{"formula": "AlPS4", "sg": "P-42c", "xc": "r2SCAN+rVV10", "volume of the conventional unit cell [Å³]": 289.1, "number of atoms in the cell": 12, "volume per atom [Å³]": 24.09}
{"formula": "SrCaAl2Si2", "sg": "P-3m1", "xc": "r2SCAN meta-GGA", "volume of the conventional unit cell (6 atoms) [Å³]": 141.8, "volume per atom [Å³]": 23.64}
{"formula": "C34H54S2", "sg": "P-1", "xc": "rVV10", "volume of the conventional unit cell [Å³]": 721.0, "number of formula units Z": 1, "volume per atom [Å³]": 8.011}
{"formula": "InAg", "sg": "C2/m", "xc": "r2SCAN meta-GGA", "volume of the conventional unit cell [Å³]": 83.81, "number of atoms in the cell": 4}